Ti3Nb3B4 [#38] was studied in r²SCAN, where its convex hull distance ΔE_hull equals 25 meV/atom, its cohesive energy equals 6.51 eV/atom, its D(EF) equals 0.76 per eV per atom, its bare linear specific-heat coefficient γb equals 18.0 mJ/(mol K²) and its mass per unit volume equals 6.36 g/cm³.
Within r²SCAN, Nb5H4 [#87] is found to have a convex hull distance ΔE_hull of 27 meV/atom, a cohesive energy of 4.85 eV/atom, a D(EF) of 0.20 per eV per atom, a bare linear specific-heat coefficient γb of 4.23 mJ/(mol K²) and a mass per unit volume of 7.65 g/cm³.
K4Ce3MnSe8 [#166] was studied in r2SCAN+rVV10, where its convex hull distance ΔE_hull equals 26 meV/atom, its cohesive energy equals 4.38 eV/atom, its D(EF) equals 0.89 per eV per atom, its bare linear specific-heat coefficient γb equals 33.6 mJ/(mol K²) and its mass per unit volume equals 4.46 g/cm³.
Within r²SCAN, Zr3Fe2Ga4 [#12] is found to have a convex hull distance ΔE_hull of 83 meV/atom, a cohesive energy of 4.65 eV/atom, a D(EF) of 0.46 per eV per atom, a bare linear specific-heat coefficient γb of 9.72 mJ/(mol K²) and a mass per unit volume of 7.21 g/cm³.
Ca2Ni3AuGe4 [P-4m2] was studied in r²SCAN, where its convex hull distance ΔE_hull equals 66 meV/atom, its cohesive energy equals 4.21 eV/atom, its D(EF) equals 0.47 per eV per atom, its bare linear specific-heat coefficient γb equals 11.0 mJ/(mol K²), its mass per unit volume equals 7.26 g/cm³ and its SOC-corrected formation energy equals -0.509 eV/atom.
Within r²SCAN, La2PdPt3Ge4 [#115] is found to have a convex hull distance ΔE_hull of 0.0 meV/atom, a cohesive energy of 5.47 eV/atom, a D(EF) of 0.51 per eV per atom, a bare linear specific-heat coefficient γb of 12.0 mJ/(mol K²), a mass per unit volume of 10.76 g/cm³ and a SOC-corrected formation energy of -1.009 eV/atom.
YFeCo2 [#166] was studied in r²SCAN, where its convex hull distance ΔE_hull equals 49 meV/atom, its cohesive energy equals 4.68 eV/atom, its D(EF) equals 0.63 per eV per atom, its bare linear specific-heat coefficient γb equals 5.96 mJ/(mol K²) and its mass per unit volume equals 7.31 g/cm³.
Ba6IrAg2Au [#14] was studied in r²SCAN, where its convex hull distance ΔE_hull equals 19 meV/atom, its cohesive energy equals 3.19 eV/atom, its D(EF) equals 0.58 per eV per atom, its bare linear specific-heat coefficient γb equals 13.6 mJ/(mol K²), its mass per unit volume equals 5.75 g/cm³ and its SOC-corrected formation energy equals -0.321 eV/atom.
Y4FeB14 [#128] was studied in r²SCAN, where its convex hull distance ΔE_hull equals 0.0 meV/atom, its cohesive energy equals 6.32 eV/atom, its D(EF) equals 0.19 per eV per atom, its bare linear specific-heat coefficient γb equals 8.7 mJ/(mol K²) and its mass per unit volume equals 4.76 g/cm³.
ScHfNi [#62] was studied in r²SCAN, where its convex hull distance ΔE_hull equals 0.0 meV/atom, its cohesive energy equals 5.38 eV/atom, its D(EF) equals 0.58 per eV per atom, its bare linear specific-heat coefficient γb equals 4.11 mJ/(mol K²), its mass per unit volume equals 8.45 g/cm³ and its SOC-corrected formation energy equals -0.374 eV/atom.
Within r²SCAN, Sc4Ru3Sn [#166] is found to have a convex hull distance ΔE_hull of 7 meV/atom, a cohesive energy of 5.42 eV/atom, a D(EF) of 0.44 per eV per atom, a bare linear specific-heat coefficient γb of 8.40 mJ/(mol K²), a mass per unit volume of 7.09 g/cm³ and a SOC-corrected formation energy of -0.634 eV/atom.
Fr5Sb2Br12 [#12] was studied in r2SCAN+rVV10, where its convex hull distance ΔE_hull equals 81 meV/atom, its D(EF) equals 0.34 per eV per atom, its bare linear specific-heat coefficient γb equals 15.2 mJ/(mol K²), its mass per unit volume equals 4.10 g/cm³ and its SOC-corrected formation energy equals -1.333 eV/atom.